DFT results

| Crystal | Symmetry | Theory | Volume per atom [Å3/atom] |
|---|---|---|---|
| tetragonal Ca1 Rh5 Sc4 | P4/mmm | r2SCAN meta-GGA | 17.1 |